Computed values

LaC6N9 (0 2 1) surface (#63), terminated by N over 2 C, 2 N, N and 2 C, from the bulk band edges by DFT (r2SCAN) -> surface IP 7.39 eV